1. MnCoSn4 (space group I422): r2SCAN + SOC orbital moments (spins along c, Co) 0.083 μB, orbital moments (spins along a, Co) 0.084 μB
2. FeCrAs (space group F-43m): r2SCAN + SOC orbital moments (spins along a, Cr) -0.012 μB, orbital moments (spins along a, Fe) 0.046 μB
3. Ga5CrLa (space group P4/mmm): r2SCAN + SOC orbital moments (spins along c, Cr) -0.029 μB
4. Pt6VTa (space group P4/mmm): r2SCAN + SOC orbital moments (spins along c, V) 0.044 μB, orbital moments (spins along a, V) 0.033 μB
5. GdInTeSe (space group R3m): r2SCAN + SOC orbital moments (spins along b, Gd) 0.020 μB
6. IrNiFe6 (space group P4/mmm): r2SCAN + SOC orbital moments (spins along c, Ni) 0.069 μB, orbital moments (spins along a, Ni) 0.068 μB
7. In5FeZr (space group P4/mmm): r2SCAN + SOC orbital moments (spins along c, Fe) 0.065 μB, orbital moments (spins along a, Fe) 0.082 μB
8. ThCr2Si2-type Co2BaAs2 (space group I4/mmm): r2SCAN + SOC orbital moments (spins along [1 −1 0], Co) 0.072 μB, orbital moments (spins along [110], Co) 0.047 μB
9. GaPtMnCr (space group F-43m): r2SCAN + SOC orbital moments (spins along a, Mn) 0.019 μB, orbital moments (spins along a, Pt) 0.021 μB
10. TiScAs2 (space group R-3m): r2SCAN + SOC orbital moments (spins along c, Ti) -0.004 μB, orbital moments (spins along a, Ti) -0.005 μB
11. ZnCo3V2 (space group P4/mmm): r2SCAN + SOC orbital moments (spins along c, V) 0.007 μB, orbital moments (spins along a, V) 0.005 μB
12. VFe2Rh5 (space group Pbam): r2SCAN + SOC orbital moments (spins along c, V) -0.008 μB, orbital moments (spins along a, V) -0.008 μB
13. MgCoTeO6 (space group P312): r2SCAN + SOC orbital moments (spins along [0 −0.06 1], Co) 0.010 μB, orbital moments (spins along [0 1 0.08], Co) 0.050 μB
14. MnCu2Au2 (space group C2/m): r2SCAN + SOC orbital moments (spins along [0.34 0 1], Au) 0.022 μB, orbital moments (spins along b, Au) 0.019 μB
15. NiIr4 (space group R-3m): r2SCAN + SOC orbital moments (spins along c, Ni) 0.058 μB
16. Cr2TiB4 (space group Immm): r2SCAN + SOC orbital moments (spins along c, Cr) -0.010 μB
17. FeZr (space group Pm-3m): r2SCAN + SOC orbital moments (spins along c, Fe) 0.022 μB
18. PdMoV2 (space group P4/mmm): r2SCAN + SOC orbital moments (spins along c, V) -0.013 μB, orbital moments (spins along c, Pd) 0.005 μB, orbital moments (spins along a, V) -0.008 μB, orbital moments (spins along a, Pd) 0.005 μB
19. Cr2CdSeS3 (space group Imm2): r2SCAN + SOC orbital moments (spins along c, Se) 0.003 μB
20. Co2NbSc (space group P4/mmm): r2SCAN + SOC orbital moments (spins along c, Sc) -0.004 μB, orbital moments (spins along c, Nb) 0.003 μB, orbital moments (spins along c, Co) 0.048 μB, orbital moments (spins along a, Co) 0.048 μB
21. TiBi2K3Te6 (space group C2/m): r2SCAN + SOC orbital moments (spins along [104], Bi) -0.008 μB, orbital moments (spins along [104], Ti) -0.026 μB, orbital moments (spins along [1 0 0.07], Bi) -0.006 μB, orbital moments (spins along [1 0 0.07], Ti) -0.035 μB
22. CrPSe (space group P213): r2SCAN + SOC orbital moments (spins along a, Cr) -0.014 μB
23. HfFePtAl (space group F-43m): r2SCAN + SOC orbital moments (spins along c, Pt) 0.030 μB
24. Mn3ZnGa2 (space group P4/mmm): r2SCAN + SOC orbital moments (spins along c, Zn) -0.001 μB, orbital moments (spins along a, Zn) -0.002 μB